DFT results

## monoclinic ZrO2 (space group P21/c), Cl_i defect
DD-RSH-CAM results
remark: further charges may be stable
emission linewidth at 300 K for electron capture by the 0 charge state: 0.76 eV

## orpiment (As2S3) (space group P21/c), As_S defect, site 4e at 0.06 0.71 0.12
r2SCAN+rVV10 with HSE06 band edges results
remark: further charges may be stable
emission linewidth at 300 K for hole capture by the -1 charge state: 0.27 eV

## Hf2ON2 (space group P1), Si_N defect, site 1a at 0.74 0.49 0.95
r2SCAN with HSE06 band edges results
remark: further charges may be stable
emission linewidth at 300 K for hole capture by the -1 charge state: 0.44 eV

## h-BN (space group P63/mmc), W on B's site
DFT-HSE06 results
emission linewidth at 300 K for hole capture by the 0 charge state: 0.66 eV

## ZnMg2S3 (space group Cc), Li_Mg defect, site 4a at 0 0.08 0
r2SCAN with HSE06 band edges results
emission linewidth at 300 K for electron capture by the 0 charge state: 0.45 eV

## ordered Mg0.5Zn0.5Se (space group Pmc21), v_Zn defect
r2SCAN+rVV10 with HSE06 band edges results
emission linewidth at 300 K for electron capture by the -1 charge state: 0.36 eV

## rhombohedral AlLaO3 (space group R-3c), N_O defect
DFT-HSE06 results
remark: further charges may be stable
emission linewidth at 300 K for electron capture by the 0 charge state: 0.66 eV

## In2Zn3Se6 (space group R3), Mg_In defect, site 3a at 0 0 0.16
r2SCAN+rVV10 with HSE06 band edges results
remark: further charges may be stable
emission linewidth at 300 K for electron capture by the 0 charge state: 0.36 eV

## T-TaYO4 (space group I41/a), N_O defect
r2SCAN with HSE06 band edges results
remark: further charges may be stable
emission linewidth at 300 K for electron capture by the 0 charge state: 0.71 eV

## defect spinel Ti3Zn2O8, Al_Ti defect
r2SCAN with HSE06 band edges results
remark: further charges may be stable
emission linewidth at 300 K for electron capture by the 0 charge state: 0.68 eV

## ZnSr2O3 (space group Pnma), v_Zn defect
r2SCAN with HSE06 band edges results
remark: further charges may be stable
emission linewidth at 300 K for electron capture by the -1 charge state: 0.56 eV

## Y2TeSe2 (space group Immm), v_Te defect
r2SCAN+rVV10 with HSE06 band edges results
remark: further charges may be stable
emission linewidth at 300 K for hole capture by the +1 charge state: 0.40 eV

## oldhamite (CaS), Li_Ca defect
r2SCAN with HSE06 band edges results
remark: further charges may be stable
emission linewidth at 300 K for electron capture by the 0 charge state: 0.39 eV

## alpha-LaB3O6, C_O defect, site 8f at 0.1 0.31 0.99
r2SCAN with HSE06 band edges results
emission linewidth at 300 K for hole capture by the -2 charge state: 0.84 eV

## ZnMg2SeS2 (space group Cmc21), v_Mg defect
r2SCAN with HSE06 band edges results
emission linewidth at 300 K for electron capture by the -1 charge state: 0.40 eV

## Ca2AgBiS4 (space group Fmm2), V on Ca's site
r2SCAN with HSE06 band edges results
emission linewidth at 300 K for electron capture by the +1 charge state: 0.34 eV

## HfSiO4 (space group I41/amd), Al_Si defect
DFT-HSE06 results
remark: further charges may be stable
emission linewidth at 300 K for electron capture by the 0 charge state: 0.74 eV

## Sr6Y2Ga4O15 (space group C2), Eu on Y's site
r2SCAN with HSE06 band edges results
emission linewidth at 300 K for hole capture by the -1 charge state: 0.59 eV

## Ag2TiF6 (space group P42/mnm), interstitial F
r2SCAN with HSE06 band edges results
remark: further charges may be stable; Its formation energy is below zero at every Fermi level, so either the crystal takes up this defect in bulk, or a competing phase that would limit it isn't listed
emission linewidth at 300 K for electron capture by the 0 charge state: 0.61 eV

## Ca2MgO3 (space group P-3m1), Li on Ca's site
r2SCAN with HSE06 band edges results
remark: further charges may be stable
emission linewidth at 300 K for electron capture by the 0 charge state: 0.67 eV

## ScYSe3 (space group C2/m), Co_Sc defect, site 2a at 0 0 0
r2SCAN+rVV10 with HSE06 band edges results
emission linewidth at 300 K for electron capture by the 0 charge state: 0.35 eV

## AlGaO3 (space group Pna21), N_O defect, site 4a at 0.02 0.68 0.06
r2SCAN with HSE06 band edges results
emission linewidth at 300 K for electron capture by the 0 charge state: 0.77 eV

## BiAsO4 (space group P21/c), Sn on Bi's site
r2SCAN with HSE06 band edges results
emission linewidth at 300 K for electron capture by the 0 charge state: 0.67 eV

## Na3Tm2InSe6 (space group C2/m), Sn on In's site
r2SCAN+rVV10 with HSE06 band edges results
emission linewidth at 300 K for hole capture by the 0 charge state: 0.34 eV

## Y2BaO4 (space group Pnma), Y_i defect
DFT-HSE06 results
remark: further charges may be stable
emission linewidth at 300 K for hole capture by the +2 charge state: 0.57 eV

## BeZn3Se4 (space group I-42m), Se_Zn defect, site 4d at 0 0.5 0.25
r2SCAN with HSE06 band edges results
remark: further charges may be stable
emission linewidth at 300 K for hole capture by the -1 charge state: 0.52 eV

## Mg3WN4 (space group Pmn21), Co on Mg's site, site 4b at 0.25 0.33 0.5
r2SCAN with HSE06 band edges results
emission linewidth at 300 K for electron capture by the +1 charge state: 0.49 eV

## inverse spinel Mg2SnO4 (space group Imma), N on O's site, site 8i at 0.23 0.25 0.0
r2SCAN with HSE06 band edges results
emission linewidth at 300 K for hole capture by the -1 charge state: 0.63 eV

## ordered Sr0.25Ca0.75O (space group Pm-3m), v_O defect, site 3d at 0.5 0 0
r2SCAN with HSE06 band edges results
remark: further charges may be stable
emission linewidth at 300 K for electron capture by the +2 charge state: 0.55 eV

## γ-Y2Si2O7 (space group P21/c), N_O defect, site 2a at 0 0 0
r2SCAN with HSE06 band edges results
emission linewidth at 300 K for electron capture by the 0 charge state: 0.81 eV

## NiMgSrH4 (space group P213), v_Sr defect
r2SCAN with HSE06 band edges results
emission linewidth at 300 K for electron capture by the -1 charge state: 0.42 eV

## cubic Dy2O3, v_O defect
DD-RSH-CAM results
emission linewidth at 300 K for hole capture by the +1 charge state: 0.60 eV